We ran rev-vdW-DF2 on Ho2CCl2 (P-3m1) (remark: 4f moments left out) and found that its total magnetic moment is 0.00 μB/formula unit.